Q: What does GGA-PBEsol give for Br substituting for S in NiRh2S4 in I41/amd (1 in 16)?
A: The substitution energy E_sub is 0.63 eV.

Q: What does HSE give for a W substitutional (W_Si) (site 2 of 3) in open-framework silicon (Si24) in #63 (1 in every 36 substituted) (remark: doubtful: it includes the strain energy of another functional's geometry)?
A: The substitution energy E_sub is 3.94 eV.